Calculated properties

With DFT (PBEsol), we obtain for AlY2CaO [P4/mmm, No. 123] a D(E) averaged from about 0.2 eV below to about 0.2 eV above E_F of 0.406 states/eV per atom, a Hill-averaged shear modulus G_H of 57.44 GPa, a polycrystalline Young's modulus (Hill) of 138.9 GPa, a C11 of 163.9 GPa, a C12 of 48.94 GPa and a C13 of 38.10 GPa.
With r2SCAN meta-GGA, we obtain for RuCo3Zr2 [R-3m, No. 166] a mean atomic volume of 14.7 Å^3/atom.
With r2SCAN meta-GGA, we obtain for Mg3Ir2Fe [P4/mmm, No. 123] (remark: not the ground state) a net magnetization of 0.52 Bohr magnetons per atom.
Calculations on Ti6In2CN [Fm-3m] with DFT-LDA yield a mean atomic volume of 14.2 Å^3/atom.
With r2SCAN meta-GGA, we obtain for AlCoRh2 [Fm-3m, No. 225] a volume dependence of the magnetic moment, ∂ln m/∂ln V of 0.36 and an inverse volume compressibility of 219 GPa.
With PET-OMAD-S (machine-learned potential), we obtain for ordered Hf1.5Zr0.5Sn [P-4m2, No. 115] an E_form of -0.40 eV/atom.
Calculations on Cs4PoO4 [P-1] with r²SCAN+rVV10 shifted to the HSE06 gap yield an index of refraction at 589 nm for light polarized 52° from the c-axis of 1.94, an index of refraction at 55° to the a-axis for a wavelength of 589 nm of 2.00 and a principal refractive index at 589 nm (30° from b) of 2.04.
With r2SCAN meta-GGA, we obtain for Hf2S3 (001) [Cc, No. 9] (terminated by 3 S, with 3 Hf, 3 S and Hf beneath) a vacuum work function of 5.23 eV.